Computed values

Ag2Ga2Te3Se (C2)
functional: r2SCAN+rVV10 shifted to the HSE06 gap
computed onset–gap separation (E_onset − E_gap): 0.17 eV
energy at which direct absorption first reaches 10 per micrometre: 2.31 eV
absorption coefficient at 589 nm from direct transitions: 6.3 per μm
theoretical maximum power conversion efficiency of a 0.5 μm thick solar cell from direct absorption: 28.9 %

C18H20N4O4 (P1)
functional: r2SCAN+rVV10 shifted to the HSE06 gap
computed onset–gap separation (E_onset − E_gap): 0.16 eV
energy at which direct absorption first reaches 10 per micrometre: 3.10 eV
absorption coefficient at 589 nm from direct transitions: 0.00 per μm

NaLi3Si6 (Pnma)
functional: r2SCAN shifted to the HSE06 gap
computed onset–gap separation (E_onset − E_gap): 0.91 eV
energy at which direct absorption first reaches 10 per micrometre: 1.94 eV
absorption coefficient at 589 nm from direct transitions: 16 per μm
theoretical maximum power conversion efficiency of a 0.5 μm thick solar cell from direct absorption: 7.1 %

ZnPdPt2O6 (Cmmm)
functional: r2SCAN shifted to the HSE06 gap
computed onset–gap separation (E_onset − E_gap): 0.24 eV
energy at which direct absorption first reaches 10 per micrometre: 2.79 eV
absorption coefficient at 589 nm from direct transitions: 0.00 per μm
theoretical maximum power conversion efficiency of a 0.5 μm thick solar cell from direct absorption: 12.7 %

MnO(SO4) (C2/c)
functional: r2SCAN+U shifted to the HSE06 gap
computed onset–gap separation (E_onset − E_gap): 0.03 eV
energy at which direct absorption first reaches 10 per micrometre: 3.34 eV
absorption coefficient at 589 nm from direct transitions: 0.00 per μm
theoretical maximum power conversion efficiency of a 0.5 μm thick solar cell from direct absorption: 17.8 %

Cs2PuI4Cl2 (C2/m)
functional: r2SCAN+rVV10 shifted to the HSE06 gap
computed onset–gap separation (E_onset − E_gap): 0.28 eV
energy at which direct absorption first reaches 10 per micrometre: 2.27 eV
absorption coefficient at 589 nm from direct transitions: 4.9 per μm
theoretical maximum power conversion efficiency of a 0.5 μm thick solar cell from direct absorption: 22.5 %

MnTl2SnPo4 (I-42m)
functional: r2SCAN+rVV10 shifted to the HSE06 gap
computed onset–gap separation (E_onset − E_gap): 0.42 eV
energy at which direct absorption first reaches 10 per micrometre: 1.36 eV
absorption coefficient at 589 nm from direct transitions: 33 per μm
theoretical maximum power conversion efficiency of a 0.5 μm thick solar cell from direct absorption: 10.1 %

Na2SnGeP2 (P3m1)
functional: r2SCAN+rVV10 shifted to the HSE06 gap
computed onset–gap separation (E_onset − E_gap): 0.88 eV
energy at which direct absorption first reaches 10 per micrometre: 2.52 eV
absorption coefficient at 589 nm from direct transitions: 3.8 per μm
theoretical maximum power conversion efficiency of a 0.5 μm thick solar cell from direct absorption: 12.8 %